Formula & Method & Positron lifetime in the perfect crystal [ps] \\
\hline
pyrochlore V$_2$Lu$_2$O$_7$ & r2SCAN, with the LDA for the positron & 136 \\